a-As33Te57S10 / r2SCAN with HSE06's shift (remark: a learned potential made the glass; this method failed a lab check: Tauc gap, between like materials) / calculated band gap energy by the Tauc method: 0.798 eV
amorphous 71SnO2-29ZrO2 (mol%) / r2SCAN with HSE06's shift (remark: a learned potential made the glass) / calculated band gap energy by the Tauc method: 3.327 eV / refractive index at 633 nm: 2.079
a-Ge14Si6Te61Se19 / r2SCAN with HSE06's shift (remark: a learned potential made the glass; this method failed a lab check: Tauc gap, between like materials) / calculated band gap energy by the Tauc method: 0.767 eV
amorphous Nb58La42 oxide / r2SCAN with HSE06's shift (remark: a learned potential made the glass) / calculated band gap energy by the Tauc method: 4.618 eV / refractive index at 633 nm: 2.071